Calculated properties

Nb4AsP3 (Fdd2) | PBE | unit cell volume: 1058 Å³ | number of atoms in the cell: 64
VZrAs (I4/mmm) | r2SCAN | unit cell volume: 201.8 Å³ | number of atoms in the cell: 12
Ni3Cr3Ca2SrP6 (F222) | CHGNet 0.3.0 (machine-learned potential) | volume of the conventional unit cell (Z = 4): 997.6 Å³
CdHgSeTe (R3m) | PBEsol | cell volume (hexagonal axes): 298.0 Å³ | number of formula units Z: 3 | volume per atom: 24.84 Å³
CuCo (P63/mmc) | SOGGA | unit cell volume: 43.13 Å³ | number of formula units Z: 2
Pt2PdK2Te4 (Fmmm) | PET-OMAD-S (machine-learned potential) | unit cell volume (36 atoms): 1078 Å³
TaCsBr6 (R-3) | PBEsol | cell volume (hexagonal axes, Z = 3): 891.6 Å³ | volume per atom: 37.15 Å³
Zr3Pd4SbPAs2 (Fmm2) | r2SCAN | conventional cell volume (Z = 4): 908.9 Å³ | volume per atom: 20.66 Å³
Be2Pb2BiSb3 (C2) | MACE-MPA-0 (machine-learned potential) | unit cell volume: 481.9 Å³ | number of formula units Z: 2 | volume per atom: 30.12 Å³
Rb4PdPtCl8 (I4/mmm) | PET-MAD-S 1.6 (machine-learned potential) | cell volume (28 atoms): 901.6 Å³
MgCaTe2 (P4/mmm) | vdW-DF3-opt2 | volume of the unit cell (4 atoms): 116.9 Å³
HfWTi2Si4 (Pm) | PBE | unit cell volume: 122.1 Å³ | number of formula units Z: 1
TiRh3 (Pm-3m) | PET-OMat-S (machine-learned potential) | unit cell volume: 56.92 Å³ | number of formula units Z: 1
zinc-blende AlAs (F-43m) | SG4 | unit cell volume (8 atoms): 181.9 Å³ | volume per atom: 22.74 Å³
CdIn2O4 (R3m) | PBEsol | cell volume (hexagonal axes, Z = 24): 2327 Å³ | volume per atom: 13.85 Å³
Pb2MoWO8 (I-4) | r2SCAN | cell volume: 360.8 Å³ | number of formula units Z: 2